DFT results

BeCdZnSe₃ [Imm2, No. 44] was studied in DFT-PBEsol, where its cell volume V equals 265.7 Å³ and its number of formula units Z equals 2. RhAu₂Zn₃ [P4/mmm, No. 123] was studied in PET-OMat-S (machine-learned potential), where its cell volume V (Z = 1) equals 92.48 Å³ and its volume per atom equals 15.41 Å³. Within DFT-HSE06, MgGa₃O [Pm3̄m, No. 221] is found to have a volume of the conventional unit cell (5 atoms) of 88.92 Å³ and a volume per atom of 17.78 Å³. Within DFT-r2SCAN, Hf2As2TeS [Imm2] is found to have a unit cell volume of 250.1 Å³ and a number of formula units Z of 2. Within PET-MAD-S 1.6 (machine-learned potential), RaPbCl6 [R-3] is found to have a unit cell volume (hexagonal axes, 24 atoms) of 691.8 Å³. Within r2SCAN+rVV10, Bi₂₄RuAs₇S₄₈ [P1, No. 1] is found to have a unit cell volume of 2019 Å³ and a number of formula units Z of 1. Within LAK, HfIn₂Al [I4̄m2, No. 119] is found to have a unit cell volume (Z = 2) of 170.4 Å³ and a volume per atom of 21.30 Å³. Within PET-OMat-S+D3(BJ) (machine-learned potential), Mg₄CdZnAs₄ [Pm, No. 6] is found to have a cell volume V of 203.3 Å³ and a number of formula units Z of 1. Bi4TeS5 [P21/m] was studied in r2SCAN+rVV10, where its volume of the conventional unit cell equals 534.4 Å³ and its number of atoms in the cell equals 20. Mn₂RuIn [F4̄3m, No. 216] was studied in SOGGA, where its volume of the conventional unit cell (16 atoms) equals 228.0 Å³. Na3WO4Cl [P4/nmm] was studied in DFT-HSE06, where its conventional cell volume equals 303.8 Å³ and its number of formula units Z equals 2. B2 cesium iodide was studied in PBE+D3(BJ), where its unit cell volume equals 95.16 Å³ and its number of atoms in the cell equals 2.